Calculated properties

1. SrCo₂In₅ in No. 71: r²SCAN + SOC orbital moment μ_L of Co for spins parallel to the a axis 0.095 μ_B
2. HfNb₃Co₈ in No. 156: r²SCAN + SOC orbital magnetic moment of hafnium with spins along c -0.019 μ_B
3. Y₂CoOs₃ in No. 166: r²SCAN + SOC orbital magnetic moment of cobalt with spins along c 0.113 μ_B, orbital moment μ_L of Co for spins parallel to the a axis 0.117 μ_B
4. NiPdCuAu in No. 119: r²SCAN + SOC orbital moment μ_L of Ni for b-axis magnetisation 0.069 μ_B, orbital moment μ_L of Pd for b-axis magnetisation 0.008 μ_B, orbital moment μ_L of Au for b-axis magnetisation 0.015 μ_B
5. antiperovskite Fe₃PdN: r²SCAN + SOC orbital moment μ_L of Fe for spins parallel to the a axis 0.052 μ_B, orbital moment μ_L of Pd for spins parallel to the a axis 0.043 μ_B, orbital moment μ_L of N for spins parallel to the a axis 0.002 μ_B
6. VNi₁₄Si in No. 123: r²SCAN + SOC orbital magnetic moment of vanadium with spins along c -0.012 μ_B, orbital moment μ_L of V for spins parallel to the a axis -0.007 μ_B
7. WFeB in No. 62: r²SCAN + SOC orbital moment μ_L of W for b-axis magnetisation -0.008 μ_B, orbital moment μ_L of Fe for b-axis magnetisation 0.112 μ_B, orbital magnetic moment of tungsten with spins along c -0.001 μ_B, orbital magnetic moment of iron with spins along c 0.090 μ_B
8. ScMnCoB2 in I-4m2: r²SCAN + SOC orbital magnetic moment of cobalt with spins along c 0.047 μ_B, orbital moment μ_L of Co for spins parallel to the a axis 0.039 μ_B
9. Sc₄Co₂Ir in No. 166: r²SCAN + SOC orbital moment μ_L of Co for spins parallel to the a axis 0.044 μ_B, orbital moment μ_L of Ir for spins parallel to the a axis 0.011 μ_B, orbital moment per Co atom for M ∥ [0.50 1 0.26] 0.045 μ_B, orbital moment per Ir atom for M ∥ [0.50 1 0.26] 0.011 μ_B
10. CaNi₂Ga₂ in No. 139: r²SCAN + SOC orbital magnetic moment of nickel with spins along c 0.020 μ_B, orbital moment μ_L of Ni for spins parallel to the a axis 0.010 μ_B
11. BaMnCr₂O₈ in No. 164: r²SCAN + SOC orbital magnetic moment of manganese with spins along c -0.002 μ_B, orbital magnetic moment of chromium with spins along c -0.002 μ_B, orbital moment μ_L of Mn for spins parallel to the a axis -0.003 μ_B, orbital moment μ_L of Cr for spins parallel to the a axis -0.001 μ_B
12. VOF in No. 14: r²SCAN + SOC orbital moment μ_L of V for b-axis magnetisation -0.030 μ_B